First-principles data

C10H10N8O6S [C2/c] | r2SCAN with spin–orbit coupling | magnitude of the valence-band spin splitting 0.00 meV | spin-splitting parameter α of the valence band 0.00 eV Å | conduction-electron spin splitting 0.00 meV | linear spin-splitting coefficient of the conduction band 0.00 eV Å
AgNbO3 [R-3] | r2SCAN with spin–orbit coupling | magnitude of the valence-band spin splitting 0.00 meV | spin-splitting parameter α of the valence band 0.00 eV Å | conduction-electron spin splitting 0.00 meV | linear spin-splitting coefficient of the conduction band 0.00 eV Å
Fr2ThF6 [P-62m] | r2SCAN with spin–orbit coupling | magnitude of the valence-band spin splitting 49 meV | conduction-electron spin splitting 0.00 meV
C20H10Cl2N2 [C2/c] | r2SCAN with spin–orbit coupling | magnitude of the valence-band spin splitting 0.00 meV | spin-splitting parameter α of the valence band 0.00 eV Å | conduction-electron spin splitting 0.00 meV | linear spin-splitting coefficient of the conduction band 0.00 eV Å
Tl5I4Br [Immm] | r2SCAN with spin–orbit coupling | magnitude of the valence-band spin splitting 0.00 meV | spin-splitting parameter α of the valence band 0.00 eV Å | conduction-electron spin splitting 0.00 meV | linear spin-splitting coefficient of the conduction band 0.00 eV Å
In12Ga4Rh2O15 [Pmn2_1] | r2SCAN with spin–orbit coupling | magnitude of the valence-band spin splitting 2 meV | conduction-electron spin splitting 0.00 meV | linear spin-splitting coefficient of the conduction band 0.05 eV Å
C14H16BrNO4 [P21] | r2SCAN with spin–orbit coupling | magnitude of the valence-band spin splitting 0.00 meV | conduction-electron spin splitting 0.00 meV
Sr(HSeO3)2 [P-1] | r2SCAN with spin–orbit coupling | magnitude of the valence-band spin splitting 0.00 meV | spin-splitting parameter α of the valence band 0.00 eV Å | conduction-electron spin splitting 0.00 meV | linear spin-splitting coefficient of the conduction band 0.00 eV Å
KBeCl3 [C2/m] | r2SCAN with spin–orbit coupling | magnitude of the valence-band spin splitting 0.00 meV | spin-splitting parameter α of the valence band 0.00 eV Å | conduction-electron spin splitting 0.00 meV | linear spin-splitting coefficient of the conduction band 0.00 eV Å
NaLi3TiS4 [P-43m] | r2SCAN with spin–orbit coupling | magnitude of the valence-band spin splitting 0.00 meV | conduction-electron spin splitting 0.00 meV
C4H10N3O5P [P-1] | r2SCAN with spin–orbit coupling | magnitude of the valence-band spin splitting 0.00 meV | spin-splitting parameter α of the valence band 0.00 eV Å | conduction-electron spin splitting 0.00 meV | linear spin-splitting coefficient of the conduction band 0.00 eV Å
C18H16FNO2S2 [P-1] | r2SCAN with spin–orbit coupling | magnitude of the valence-band spin splitting 0.00 meV | spin-splitting parameter α of the valence band 0.00 eV Å | conduction-electron spin splitting 0.00 meV | linear spin-splitting coefficient of the conduction band 0.00 eV Å
Sr11Ge4N6 [P4/nbm] | r2SCAN with spin–orbit coupling | magnitude of the valence-band spin splitting 0.00 meV | spin-splitting parameter α of the valence band 0.00 eV Å | conduction-electron spin splitting 0.00 meV | linear spin-splitting coefficient of the conduction band 0.00 eV Å
UTeO6 [P21/c] | r2SCAN with spin–orbit coupling | magnitude of the valence-band spin splitting 0.00 meV | spin-splitting parameter α of the valence band 0.00 eV Å | conduction-electron spin splitting 0.00 meV | linear spin-splitting coefficient of the conduction band 0.00 eV Å
SrGe3S4 [Pm] | r2SCAN with spin–orbit coupling | magnitude of the valence-band spin splitting 5 meV | conduction-electron spin splitting 5 meV | linear spin-splitting coefficient of the conduction band 0.20 eV Å
C4H9N7 [P2_1/m] | r2SCAN with spin–orbit coupling | magnitude of the valence-band spin splitting 0.00 meV | spin-splitting parameter α of the valence band 0.00 eV Å | conduction-electron spin splitting 0.00 meV | linear spin-splitting coefficient of the conduction band 0.00 eV Å